DFT results

We ran r2SCAN on Y5Pt2Sb (I4/mcm) and found that its energy above the convex hull is 11 meV per atom, its atomisation energy per atom is 5.41 eV/atom, its N(E_F) is 0.73 per eV per atom, its unenhanced Sommerfeld coefficient γ is 13.68 mJ/(mol K²), its mass per unit volume is 7.73 g/cm³ and its ΔE_f with SOC is -1.093 eV/atom.
When KCu3F9 (Amm2) is calculated with r2SCAN, the energy above the convex hull is 1 meV per atom, the atomisation energy per atom is 3.54 eV/atom, the N(E_F) is 0.07 per eV per atom, the unenhanced Sommerfeld coefficient γ is 2.3 mJ/(mol K²) and the mass per unit volume is 3.85 g/cm³.